DFT results

r2SCAN+U run on monoclinic Ti2VO4 (C2/m, #12) finished: ρ_calc = 4.32 g cm⁻³, E_compound − E_competing phases = 154 meV/atom, density of states at the Fermi level = 0.02 per eV per atom
r2SCAN run on monoclinic Na2Ge2O5 (C2/m, #12) finished: ρ_calc = 3.847 g cm⁻³, mean NN distance = 1.877 Å, unit cell dimension a = 10.72 Å, length of lattice vector b = 3.631 Å, c = 6.063 Å, interaxial angle β in the conventional cell = 97.01 degrees
r2SCAN+rVV10 run on orthorhombic Tl2SnTeS2 (Cmcm, #63) finished: ρ_calc = 6.67 g cm⁻³, E_compound − E_competing phases = 24 meV/atom, atomisation energy per atom = 3.23 eV atom⁻¹
LDA run on trigonal Sc2CoCuSn2 (P3m1, #156) finished: ρ_calc = 7.20 g cm⁻³, E_compound − E_competing phases = 43 meV/atom, density of states at the Fermi level = 0.57 per eV per atom